Calculated properties

| compound | space group | case | functional | remark | result |
|---|---|---|---|---|---|
| Ca4BiSbO | I4mm | (101) surface, ending in Ca over Sb, from the bulk band edges | hybrid DFT (HSE06) | - | surface electron affinity (EA) 1.84 eV |
| monoclinic Sm₂SCl₄ (311) | C2/c | top layer 2 Cl, then SCl, from the bulk band edges | hybrid DFT (HSE06) | 4f levels left out | surface electron affinity (EA) 3.35 eV |
| orthorhombic CoMoTeO₆ (013) | P2₁2₁2 | top layer a half-occupied layer of O, then a half-occupied layer of Te, O (out of CoO₂), a half-occupied layer of O, Mo, O, O, a half-occupied layer of O, CoO (out of CoO₂), a half-occupied layer of Te, CoO₂, a half-occupied layer of O and Mo, from the bulk band edges | r²SCAN+U+rVV10 | - | surface electron affinity (EA) 3.78 eV |
| half-Heusler NbRuSb (111) | F4̄3m | top layer Nb, then Ru, from the bulk band edges | hybrid DFT (HSE06) | - | surface electron affinity (EA) 2.95 eV |
| AsSe2 | C2/m | sheet, 3 layers | PBEsol+D3 | - | surface electron affinity (EA) 4.35 eV |
| monoclinic Gd₄Al₄O₁₁ (100) | Pm | top layer 2 O, then O, Gd₂Al₂, O, 2 O, 2 O and O, from the bulk band edges | DFT (r2SCAN) | - | surface electron affinity (EA) 2.21 eV |
| rhombohedral sodium lutetium sulfide (NaLuS₂) | R3̄m | (0001)-oriented surface, top layer a half-occupied layer of Na, then S, from the bulk band edges | DFT (r2SCAN) | - | surface electron affinity (EA) 0.42 eV |
| rhombohedral Sr₃CoIrO₆ (112̄0) | R3̄c | top layer 2 Sr, then 2 O, from the bulk band edges | hybrid DFT (HSE06) | - | surface electron affinity (EA) 1.51 eV |
| monoclinic GdCu₂O₄ (111) | C2/c | top layer Cu, then O, from the bulk band edges | hybrid DFT (HSE06) | - | surface electron affinity (EA) 4.01 eV |
| tetragonal MgTiN₂ (100) | I4₁/amd | top layer MgTiN₂, then MgTiN₂, from the bulk band edges | hybrid DFT (HSE06) | - | surface electron affinity (EA) 3.72 eV |
| Rb2NaRhBr6 | - | (10-10) film, about 13 Å thick (on the ordered crystal's own axes) | MGGAC | - | electron affinity (EA) 3.51 eV |
| SrAl12O19 | P63/mmc | (10-12) surface, ending in O (out of AlO) over half a plane of Al, AlO, O, 3 Al, Al2O8, O, 5 O, Sr, Al (out of AlO) and Al3O2, from the bulk band edges | hybrid DFT (HSE06) | - | surface electron affinity (EA) 0.69 eV |
| monoclinic Cu₂ZnSiTe₃S (110) | Cm | top layer a half-occupied layer of Zn, then Te, from the bulk band edges | hybrid DFT (HSE06) | - | surface electron affinity (EA) 4.13 eV |
| monoclinic GaAl₂P₃ (331̄) | Cc | top layer GaAl₂P₃, then GaAl₂P₃, from the bulk band edges | hybrid DFT (HSE06) | - | surface electron affinity (EA) 3.79 eV |
| La3AlCrS7 | P21 | (001) surface, ending in S over S and La, from the bulk band edges | DFT (r2SCAN) | - | surface electron affinity (EA) 3.87 eV |
| hexagonal Sr₂Zn₂Sb₂O (112̄0) | P6₃/mmc | top layer Sr₂Zn₂Sb₂O, then Sr₂Zn₂Sb₂O, from the bulk band edges | DFT (r2SCAN) | - | surface electron affinity (EA) 2.82 eV |
| LiScF4 | I41/a | (112) surface, ending in F over F and F, from the bulk band edges | hybrid DFT (HSE06) | - | surface electron affinity (EA) 1.88 eV |
| Na2Zn(OH)4 | P21/c | (010) surface, ending in H over O, OH2, Na and OH, from the bulk band edges | DFT (r2SCAN) | - | surface electron affinity (EA) 1.88 eV |
| tetragonal MgAs₂ (100) | I4₁22 | top layer As, then 2 Mg, from the bulk band edges | DFT (r2SCAN) | - | surface electron affinity (EA) 4.50 eV |
| stannite CZTS (101) | - | top layer a half-occupied layer of Zn, then S, from the bulk band edges | hybrid DFT (HSE06) | - | surface electron affinity (EA) 4.50 eV |
| spinel manganese ferrite (110) | - | top layer a half-occupied layer of Fe, then O, from the bulk band edges | hybrid DFT (HSE06) | - | surface electron affinity (EA) 4.42 eV |
| LuVO₃ perovskite (100) | - | top layer 2 O, then Lu, from the bulk band edges | hybrid DFT (HSE06) | - | surface electron affinity (EA) 2.51 eV |
| triclinic barium zinc pyrophosphate (BaZnP₂O₇) | P1̄ | (001)-oriented surface, top layer BaO, then 2 O, from the bulk band edges | DFT (r2SCAN) | - | surface electron affinity (EA) 0.92 eV |
| CsTi2Cl7 | P21/m | (001) surface, ending in Cs (out of CsCl3) over 3 Cl (out of CsCl3) and Ti2Cl, from the bulk band edges | hybrid DFT (HSE06) | - | surface electron affinity (EA) 1.78 eV |
| cubic Cr₄GeS₈ (100) | F4̄3m | top layer 2 S, then 2 S and 2 Cr, from the bulk band edges | hybrid DFT (HSE06) | - | surface electron affinity (EA) 5.44 eV |
| rhombohedral LaIr₃Si₇ (0001) | R3̄c | top layer 3 Si, then Ir₃Si, from the bulk band edges | DFT (r2SCAN) | - | surface electron affinity (EA) 4.76 eV |
| tetragonal ordered Hf₀.₅Ti₀.₅O₂ (110) | I4₁md | top layer 2 O, then HfTi, from the bulk band edges | hybrid DFT (HSE06) | - | surface electron affinity (EA) 4.43 eV |
| orthorhombic Y₃CoO₆ (110) | Cmc2₁ | top layer O, then Y, from the bulk band edges | hybrid DFT (HSE06) | - | surface electron affinity (EA) 2.67 eV |
| monoclinic Cs₂PaF₇ (101̄) | C2/c | top layer F, then Cs, from the bulk band edges | hybrid DFT (HSE06) | - | surface electron affinity (EA) 2.45 eV |
| rhombohedral ZnPdF₆ (0001) | R3̄ | top layer a half-occupied layer of Zn, then 3 F, from the bulk band edges | DFT (r2SCAN) | - | surface electron affinity (EA) 8.03 eV |
| tetragonal Sr₂Ca₂P₂O (103) | I4/mmm | top layer a half-occupied layer of Sr₂Ca, then P, from the bulk band edges | hybrid DFT (HSE06) | - | surface electron affinity (EA) 0.33 eV |
| tetragonal CuCd₂InS₄ (110) | I4̄2m | top layer S, then 2 Cd, from the bulk band edges | DFT (r2SCAN) | - | surface electron affinity (EA) 4.77 eV |